LiCaNp2O8 in C2/m
functional: r2SCAN meta-GGA
formation energy relative to the convex hull: 64 meV atom⁻¹
cohesive energy: 5.80 eV/atom
DOS(E<sub>F</sub>): 0.55 per eV per atom
γ<sub>bare</sub>: 15.7 mJ/(mol K²)
density: 6.55 g cm⁻³
heat of formation with spin-orbit effects included: -2.916 eV/atom

Ag1 Au1 Mg1 Zn2 in Cmcm
functional: r2SCAN meta-GGA
formation energy relative to the convex hull: 94 meV atom⁻¹
cohesive energy: 2.37 eV/atom
DOS(E<sub>F</sub>): 0.29 per eV per atom
γ<sub>bare</sub>: 3.35 mJ/(mol K²)
density: 8.76 g cm⁻³
heat of formation with spin-orbit effects included: -0.187 eV/atom

Bi1 Ge1 Sr1 in Cmcm
functional: r2SCAN+rVV10
formation energy relative to the convex hull: 144 meV atom⁻¹
cohesive energy: 3.39 eV/atom
DOS(E<sub>F</sub>): 0.39 per eV per atom
γ<sub>bare</sub>: 2.76 mJ/(mol K²)
density: 6.88 g cm⁻³
heat of formation with spin-orbit effects included: -0.540 eV/atom

B2 Co5 Ga1 Zr2 in P4/mbm
functional: r2SCAN meta-GGA
formation energy relative to the convex hull: 33 meV atom⁻¹
cohesive energy: 5.48 eV/atom
DOS(E<sub>F</sub>): 0.36 per eV per atom
γ<sub>bare</sub>: 8.5 mJ/(mol K²)
density: 8.22 g cm⁻³

In5 Mn1 Y1 in P4/mmm
functional: r2SCAN meta-GGA
formation energy relative to the convex hull: 0.0 meV atom⁻¹
cohesive energy: 3.09 eV/atom
DOS(E<sub>F</sub>): 0.39 per eV per atom
γ<sub>bare</sub>: 6.44 mJ/(mol K²)
density: 7.19 g cm⁻³

Au2 Sb2 Sr3 in C2/m
functional: r2SCAN+rVV10
formation energy relative to the convex hull: 79 meV atom⁻¹
cohesive energy: 3.68 eV/atom
DOS(E<sub>F</sub>): 0.43 per eV per atom
γ<sub>bare</sub>: 7.14 mJ/(mol K²)
density: 7.15 g cm⁻³
heat of formation with spin-orbit effects included: -0.963 eV/atom

Ba1 Ge2 Rh3 in Imma
functional: r2SCAN meta-GGA
formation energy relative to the convex hull: 0.0 meV atom⁻¹
cohesive energy: 5.07 eV/atom
DOS(E<sub>F</sub>): 0.31 per eV per atom
γ<sub>bare</sub>: 4.32 mJ/(mol K²)
density: 9.00 g cm⁻³

Mn6Fe6GeSi3 in R-3m
functional: r2SCAN meta-GGA
formation energy relative to the convex hull: 87 meV atom⁻¹
cohesive energy: 4.23 eV/atom
DOS(E<sub>F</sub>): 0.44 per eV per atom
γ<sub>bare</sub>: 16.5 mJ/(mol K²)
density: 7.53 g cm⁻³

Co1 Ni1 Se4 in P2/m
functional: r2SCAN+rVV10
formation energy relative to the convex hull: 10 meV atom⁻¹
cohesive energy: 3.80 eV/atom
DOS(E<sub>F</sub>): 0.33 per eV per atom
γ<sub>bare</sub>: 4.62 mJ/(mol K²)
density: 6.72 g cm⁻³

Y6Mg23Cu in Fm-3m
functional: r2SCAN meta-GGA
formation energy relative to the convex hull: 7 meV atom⁻¹
cohesive energy: 2.35 eV/atom
DOS(E<sub>F</sub>): 0.75 per eV per atom
γ<sub>bare</sub>: 53.1 mJ/(mol K²)
density: 2.63 g cm⁻³

CsCl-type TiCo
functional: r2SCAN meta-GGA
formation energy relative to the convex hull: 0.0 meV atom⁻¹
cohesive energy: 5.11 eV/atom
DOS(E<sub>F</sub>): 0.58 per eV per atom
γ<sub>bare</sub>: 2.72 mJ/(mol K²)
density: 6.65 g cm⁻³

Ag2 Cu1 In1 in I-4m2
functional: r2SCAN meta-GGA
formation energy relative to the convex hull: 73 meV atom⁻¹
cohesive energy: 2.98 eV/atom
DOS(E<sub>F</sub>): 0.27 per eV per atom
γ<sub>bare</sub>: 2.52 mJ/(mol K²)
density: 9.69 g cm⁻³